First-principles data

| compound | space group | case | method | remark | result |
|---|---|---|---|---|---|
| Gd3CdAlS7 | P6_3, #173 | - | r2SCAN meta-GGA | - | phonon mean free path at which the normalized cumulative κL reaches 0.5 (BTE with r2SCAN, T = 300 K) 38.7 nm; relative weight of four-phonon processes in the scattering of heat-conducting phonons at 300 K (r2SCAN Boltzmann transport) 5.7 % |
| Y3ZrRh4 | P4/mmm, #123 | - | r2SCAN meta-GGA | - | plasma frequency 4.1 eV; RMS Fermi speed 0.51 ×10⁶ m/s; total DOS at the Fermi level (both spins) 0.48 per eV per atom; electron-phonon coupling parameter λep 0.22; transport EPC parameter 0.24; phonon energy at 50% of the integrated transport EPC strength λtr 11 meV |
| Th2(CN2)N2 | I4/mmm, #139 | - | r2SCAN shifted to the HSE06 gap | - | zero-frequency electronic refractive index 2.34; optical dielectric constant 5.49; refractive index at a wavelength of 589 nm 2.45; birefringence Δn at long wavelengths 0.243; birefringence (λ = 589 nm) 0.270; threshold energy for direct absorption of 1 per micrometer 2.88 eV |
| P6/mmm YSi2(10-10) on F-43m ZnTe(100) | - | - | r2SCAN+rVV10 | - | minimum interfacial distance 2.38 angstrom; interface dipole potential step ΔV -0.23 eV |
| CaPd9Sb2 | P4/mmm, #123 | - | r2SCAN meta-GGA | - | heat of formation -0.44 eV atom⁻¹ |
| KNa5As2 | Immm | - | r2SCAN+rVV10 | - | theoretical density 2.07 g/cc; formation energy ΔEcp relative to the most competing phases 66 meV/atom; cohesive energy per atom 2.06 eV atom⁻¹ |
| ordered Sn0.25Si0.75 | P-4m2, #115 | - | PBEsol+SOC | - | lowest q = 0 optical phonon frequency ν_opt (minus sign if imaginary) 87.24 cm^-1 |
| Sr2PdPtGe6 | Amm2 | - | r2SCAN meta-GGA | - | heat of formation -0.61 eV atom⁻¹ |
| Cu3P2O8 | R3, #146 | As-on-P substitution (As_P) (site 1 of 2), on 1 of 4 sublattice sites | DFT-LDA | not the ground state | calculated maximum gap around the Fermi energy 2.442 eV; calculated highest occupied to lowest unoccupied eigenvalue gap 0.000 eV |
| PrNi3 | R-3m | - | r2SCAN meta-GGA | 4f moments left out | normalized volume derivative of the magnetic moment, (V/M)(dM/dV) 3.04; bulk modulus under hydrostatic loading 129 GPa |
| RbKNaSb | P-6m2, #187 | - | revTPSS | - | directionally averaged hole effective mass (harmonic mean) 0.718 mₑ |
| H5As3O10 | P-1 | - | r2SCAN+rVV10 | - | E above hull 0.0 meV/atom; cohesive energy per atom 3.94 eV atom⁻¹; theoretical density 3.63 g/cc |
| Ag4Al3 | Immm | -2% biaxial strain in the (001) plane | EAM (force field) | doubtful: it relaxed to a cell whose proportions differ from the given one's by over 8% | lowest q = 0 optical phonon frequency ν_opt (minus sign if imaginary) 45.21 cm^-1 |
| (010) Pu3Co surface | Cmcm, #63 | outermost layer Pu, subsurface 2 Pu | r2SCAN meta-GGA | - | work function Φ 2.91 eV |
| A7 P | R-3m, #166 | - | r2SCAN meta-GGA | - | superconducting gap parameter Δ 0.14 meV; relative variation of the superconducting energy gap Δ 120 %; London penetration length 75 nm; superconducting coherence length 690 nm; phonon-enhanced Sommerfeld coefficient 0.48 mJ/(K² mol of formula units); total DOS at the Fermi level (both spins) 0.14 per eV per atom |
| Ta2Ga | I4/mmm, #139 | constrained to the Ta2Cd lattice | PET-OMat-S (machine-learned potential) | - | bulk modulus K 107 GPa |
| Sr2PtScO6 | Fm-3m | - | r2SCAN meta-GGA | - | interband contribution to ε2 at 0.5 eV 1.5; interband contribution to ε2 at 0.75 eV 0.33; interband contribution to ε2 at 1 eV 0.14; interband contribution to ε2 at 1.25 eV 0.09; interband contribution to ε2 at 1.5 eV 0.23; interband contribution to ε2 at 2 eV 0.95 |
| Sc6Ru5Au | Immm, #71 | - | r2SCAN meta-GGA | - | Fermi-level DOS including spin-orbit effects 0.54 per eV per atom |
| NiB(010) with an AuSn(10-11) overlayer | - | - | r2SCAN+rVV10 | - | work of separation 2.05 J/m2; minimum interfacial distance 2.20 angstrom |
| RbK2ZnF6 | P2_1/c, #14 | - | HSE06 hybrid DFT | - | largest sphere-integrated Zn moment magnitude 0.32 μB; largest sphere-integrated F moment magnitude 0.20 μB |
| Bi2FeTiO6 | P1, #1 | - | r2SCAN+U | - | cV(298 K) 0.331 J g⁻¹ K⁻¹ |
| Sr2AuP | R-3m | - | PET-MAD-S 1.6 (machine-learned potential) | without LO-TO splitting | ω_max(Γ) 217 cm^-1 |
| C6H8N2O2 | P-1, #2 | - | HSE06 hybrid DFT | - | calculated VBM–CBM gap 4.50 eV |
| Y2ScRhPd2Sn3 | Amm2, #38 | - | r2SCAN meta-GGA | - | mean Bader basin volume V_Bader of Y 15.3 Å^3; mean Bader basin volume V_Bader of Sc 11.9 Å^3; mean Bader basin volume V_Bader of Rh 21.0 Å^3; mean Bader basin volume V_Bader of Pd 25.3 Å^3; mean Bader basin volume V_Bader of Sn 24.0 Å^3 |